Computed values

Sr₆Si₂NF (Fm-3m, No. 225), electrons; r²SCAN + SOC (remark: The undoped crystal's own electrons and holes change the coefficient by 10 μV/K or more up to 10¹⁹ per cm³ at 600 K and up to 10¹⁹ at 900 K, and the second set's often at heavier doping and lower temperature too. Those values, of which some even have their sign reversed, hang on the gap, and on giving electrons and holes the same relaxation time. r2SCAN usually makes a gap too narrow. HSE06 gives these bands a gap of 0.38 eV); maximum S²σ/τ at room temperature 3.9 ×10¹⁰ W/(m K² s); maximum S²σ/τ at 600 K 11 ×10¹⁰ W/(m K² s); maximum S²σ/τ at 900 K 22 ×10¹⁰ W/(m K² s)
GaAs, Cl_As defect, 1 in 27; HSE06 (remark: doubtful: it includes the strain energy of another functional's geometry); energy of substitution 2.0 eV
P-6m2 LiPd(10-10) on Pm-3m PdCu3(100); r²SCAN+rVV10; minimum atom–atom distance between film and substrate 2.39 angstrom
CaLaMgNbO₆ (Pc, No. 7), no spin; r2SCAN; calculated density 5.29 g cm⁻³; atomization energy per atom 6.44 eV/atom